Simulation summary

When Ba2PtBi2 (#71) (wavelength: 633, thickness: 10) is calculated with PBEsol, the least plasma energy over polarisations is 0.97 eV, the ratio of the second-greatest to the greatest of the three principal plasma energies is 0.75, the reflectance at 633 nm is 49 %, the plasmonic quality −ε1/ε2 at 633 nm is 0.00, the lightness L* is 76 and the redness a* is -5.
We ran r²SCAN on KPd2Cd2 (I4/mmm) (wavelength: 633, thickness: 10) and found that its least plasma energy over polarisations is 4.74 eV, its reflectance at 633 nm is 60 %, its plasmonic quality −ε1/ε2 at 633 nm is 0.63, its lightness L* is 80, its redness a* is -2 and its yellowness b* is 10.
When MgCuGe (#129) is calculated with r²SCAN, the least plasma energy over polarisations is 4.82 eV, the share of sunlight that a flat surface absorbs is 40 %, the plasmonic quality −ε1/ε2 at 250 nm is 0.80, the reflectance at 250 nm is 59 % and the transmittance of daylight through a film 10 nm thick is 55 %.
When NaMo2S4 (#58) is calculated with r²SCAN, the least plasma energy over polarisations is 0.90 eV, the share of sunlight that a flat surface absorbs is 69 %, the plasmonic quality −ε1/ε2 at 633 nm is 0.00, the reflectance at 633 nm is 29 %, the transmittance of daylight through a film 10 nm thick is 52 % and the contrast of the reflectance between polarisations at 633 nm is 17 points.
We ran r²SCAN on Ag4TeS7 (Pm) and found that its least plasma energy over polarisations is 3.89 eV, its share of sunlight that a flat surface absorbs is 50 % and its transmittance of daylight through a film 200 nm thick is 4 %.
We ran PBEsol on Nb2Pd (#69) (wavelength: 633, thickness: 10) and found that its least plasma energy over polarisations is 5.25 eV, its reflectance at 633 nm is 67 %, its plasmonic quality −ε1/ε2 at 633 nm is 0.33, its lightness L* is 84, its redness a* is 0.00 and its yellowness b* is 5.
We ran PBEsol on post-perovskite CaRhO3 (wavelength: 633, thickness: 10) and found that its least plasma energy over polarisations is 0.34 eV, its reflectance at 633 nm is 30 %, its plasmonic quality −ε1/ε2 at 633 nm is 0.00, its lightness L* is 62, its redness a* is -1 and its yellowness b* is 0.00.
When YTeSe (#129) is calculated with r²SCAN, the least plasma energy over polarisations is 0.84 eV, the share of sunlight that a flat surface absorbs is 49 %, the reflectance at 633 nm is 41 %, the plasmonic quality −ε1/ε2 at 633 nm is 0.00 and the contrast of the reflectance between polarisations at 633 nm is 14 points.